Within derived from Eliashberg theory (on r2SCAN's linear response, with PBEsol's spin-orbit correction), trigonal HfZrN [No. 156] is found to have a depairing current density without defects of 61.2 MA/cm².